{"formula": "BaO6SrZr2", "sg": "Pmm2, #25", "xc": "MACE-MPA-0 (machine-learned potential)", "unit cell volume [Å³]": 151.4, "number of atoms in the cell": 10}
{"formula": "Cs2PbSnTe4", "sg": "I-42m, #121", "xc": "r2SCAN+rVV10", "unit cell volume [Å³]": 653.3, "number of atoms in the cell": 16}
{"formula": "AlGe2MoN5", "sg": "Imm2", "xc": "r2SCAN meta-GGA", "unit cell volume [Å³]": 391.7, "number of atoms in the cell": 36}
{"formula": "Li2BeS2", "sg": "Ibam", "xc": "r2SCAN+rVV10", "unit cell volume [Å³]": 291.4, "number of atoms in the cell": 20, "volume per atom [Å³]": 14.57}
{"formula": "GeHgOSn", "sg": "R3m, #160", "xc": "SevenNet-l3i5 (machine-learned potential)", "unit cell volume (hexagonal axes, 12 atoms) [Å³]": 295.1, "volume per atom [Å³]": 24.60}
{"formula": "CuTa", "sg": "P-6m2, #187", "xc": "BLYP", "unit cell volume [Å³]": 32.16, "number of formula units Z": 1}
{"formula": "Na2WO4", "sg": "I-42m", "xc": "HSE12", "unit cell volume (14 atoms) [Å³]": 267.5}
{"formula": "lithium hexafluorogermanate", "sg": "P-31m, #162", "xc": "SevenNet-l3i5 (machine-learned potential)", "unit cell volume [Å³]": 92.63, "number of atoms in the cell": 9}
{"formula": "ScMn4O8", "sg": "P63mc", "xc": "PBE+U", "unit cell volume (Z = 2) [Å³]": 296.4, "volume per atom [Å³]": 11.40}
{"formula": "AuCd2", "sg": "I4/mcm, #140", "xc": "PET-MAD-S 1.6 (machine-learned potential)", "unit cell volume [Å³]": 248.3, "number of formula units Z": 4}
{"formula": "SnTe4Ti", "sg": "P3m1, #156", "xc": "HSE06+D3(BJ)", "unit cell volume (6 atoms) [Å³]": 166.1}
{"formula": "AsMoN", "sg": "C2/m, #12", "xc": "r2SCAN meta-GGA", "unit cell volume (12 atoms) [Å³]": 166.5, "volume per atom [Å³]": 13.87}
{"formula": "Al6HfTi3Zr2", "sg": "C2/m, #12", "xc": "PET-OMat-S (machine-learned potential)", "unit cell volume [Å³]": 425.0, "number of formula units Z": 2, "volume per atom [Å³]": 17.71}
{"formula": "Cd3MnTe4", "sg": "Pmm2, #25", "xc": "r2SCAN+rVV10", "unit cell volume (Z = 1) [Å³]": 269.0, "volume per atom [Å³]": 33.63}
{"formula": "N4Sc2Sn3", "sg": "P-3m1, #164", "xc": "DFT (PBEsol)", "unit cell volume (9 atoms) [Å³]": 127.7}
{"formula": "platinum disulfide", "sg": "P-3m1, #164", "xc": "DFT-LDA", "unit cell volume (3 atoms) [Å³]": 49.16}